Q: What does SevenNet-0 (machine-learned potential) give for Sn3Si2GeO12 (P1)?
A: The volume of the unit cell (Z = 1) is 290.3 Å³.

Task: estimate the PBEsol+D3(BJ) result for HgAg2GeS4 (I-42m).
Answer: volume of the unit cell (16 atoms) 349.8 Å³ and volume per atom 21.86 Å³

Q: What does MACE-MPA-0 (machine-learned potential) give for RuU2C2 (I4/mmm)?
A: The volume of the unit cell is 147.0 Å³, the number of formula units Z is 2 and the volume per atom is 14.70 Å³.

Task: estimate the LDA result for Ta5Sb (P-62m).
Answer: volume of the unit cell 107.0 Å³, number of formula units Z 1 and volume per atom 17.84 Å³